Calculated properties

compound, symmetry, functional, remark, result
Ba2LaAgF8, I4/mmm, r²SCAN, -, net moment 0.00 μB/formula unit
Co7Ir, "P4/mmm, No. 123", MGGAC, another spin order may be lower, total magnetic moment 14.30 μB per formula unit
Hf3Te2Se4, P31m, r2SCAN+rVV10, -, net magnetic moment 0.00 μB/formula unit
Co2NiSn, "P4/mmm, No. 123", PBEsol+SOC, another spin order may be lower, magnetic moment 2.38 μB per formula unit